First-principles data

Na2LiNp3S6 (space group No. 12)
functional: HSE06
calculated energy band gap: 1.5 eV

AgCuHgGeSe4 (space group No. 39)
functional: HSE06
calculated energy band gap: 0.0 eV

KPbCrCl6 (space group No. 149)
functional: r2SCAN+U+rVV10
calculated energy band gap: 2.4 eV

InAl3P3Bi (space group No. 156)
functional: HSEsol
calculated energy band gap: 0.3 eV

LaFeSi2 (space group Cmcm)
functional: r²SCAN
calculated energy band gap: 0.0 eV

ordered Mg0.5Cd0.5Po (space group No. 160)
functional: HSE06
calculated energy band gap: 0.9 eV

SrN (space group No. 12)
functional: HSE06
calculated energy band gap: 1.0 eV

Fr3GaF6 (space group Fm-3m)
functional: HSE06
calculated energy band gap: 7.3 eV

ordered Ga0.25Al0.75As0.25Sb0.75 (space group No. 156)
functional: HSE06
calculated energy band gap: 0.2 eV

Sc7Hf16TiN16 (space group No. 69)
functional: r²SCAN
calculated energy band gap: 0.0 eV

Sc6GeSi2Se3 (space group No. 12)
functional: r²SCAN
calculated energy band gap: 0.0 eV

CoPSe (space group No. 14), (100) in-plane biaxial strain of -1.2%
functional: HSE06
calculated energy band gap: 1.0 eV

Nb8Sn (space group No. 139)
functional: r²SCAN
calculated energy band gap: 0.0 eV

Cu3In (space group No. 194)
functional: r2SCAN+rVV10
calculated energy band gap: 0.0 eV

1T-ZrTe2 (space group P-3m1), +2% uniaxial strain along [11-20]
functional: LDA
calculated energy band gap: 0.0 eV

EuGe2I6 (space group C2/m)
functional: HSE06
calculated energy band gap: 2.2 eV